Calculated properties

r2SCAN run on NbO4Sr2 (Cmce, #64) finished: unit-cell volume (28 atoms) = 409.1 Å³
PBE0 run on Bi2Cl5Lu3O5 (P21/m, #11) finished: unit-cell volume (30 atoms) = 605.4 Å³
r²SCAN+rVV10 run on GeLiSbTe3 (P3m1, #156) finished: unit-cell volume (6 atoms) = 165.9 Å³
Stillinger-Weber (force field) run on Zn6S5Se (P-4m2) finished: unit-cell volume = 244.0 Å³, number of formula units Z = 1
OFR2 run on Ir3Ta (R-3m, #166) finished: unit-cell volume (hexagonal axes, Z = 9) = 530.1 Å³
optB88-vdW run on MoNbSe4 (P-6m2, #187) finished: unit-cell volume = 133.8 Å³, number of atoms in the cell = 6
PBE run on zinc blende aluminum antimonide finished: unit-cell volume (Z = 4) = 242.1 Å³
PBE run on AlO6ScY2 (P4/mmm, #123) finished: unit-cell volume = 115.0 Å³, number of formula units Z = 1, volume per atom = 11.50 Å³
r2SCAN run on zinc-blende BeSe (F-43m) finished: unit-cell volume (8 atoms) = 137.6 Å³
PBE+D3(BJ) run on BiSbTe2 (P3m1, #156) finished: unit-cell volume (12 atoms) = 395.1 Å³
LDA run on Ge3NbNi4 (Pm, #6) finished: unit-cell volume = 101.8 Å³, number of atoms in the cell = 8, volume per atom = 12.73 Å³
r2SCAN run on Pd8V (I4/mmm, #139) finished: unit-cell volume (Z = 2) = 263.7 Å³
r2SCAN run on Co5Pd3 (P4/nmm, #129) finished: unit-cell volume (16 atoms) = 200.6 Å³
PBEsol run on ZnPbAsSb (I212121) finished: unit-cell volume = 468.6 Å³, number of formula units Z = 4, volume per atom = 29.29 Å³
r²SCAN+rVV10 run on NaTeF5 (sodium pentafluorotellurate(IV)) (Pnma, #62) finished: unit-cell volume = 410.8 Å³, number of atoms in the cell = 28
WC run on Al2CrZn (I-4m2, #119) finished: unit-cell volume (Z = 2) = 107.0 Å³, volume per atom = 13.37 Å³
LDA+U run on Na2Ti2O5 (sodium dititanate) (C2/m, #12) finished: unit-cell volume (Z = 2) = 236.3 Å³
PET-OMAD-S (machine-learned potential) run on cubic dicalcium silicide finished: unit-cell volume = 355.7 Å³, number of formula units Z = 4
PBE run on In2Sn (Fm-3m, #225) finished: unit-cell volume = 374.0 Å³, number of atoms in the cell = 12
r²SCAN+U run on Ag6AuF36Mn5 (P-1, #2) finished: unit-cell volume = 625.4 Å³, number of atoms in the cell = 48
r2SCAN run on F6KRbZr (P312, #149) finished: unit-cell volume (9 atoms) = 188.0 Å³, volume per atom = 20.88 Å³
r2SCAN run on HfMoN2 (P-6m2, #187) finished: unit-cell volume (4 atoms) = 43.11 Å³
PBE run on Ag2La3Mg4 (P-62m, #189) finished: unit-cell volume = 246.4 Å³, number of atoms in the cell = 9
r²SCAN+rVV10 run on Nd2Pd3Sb4 (P63/mcm) finished: unit-cell volume (18 atoms) = 433.4 Å³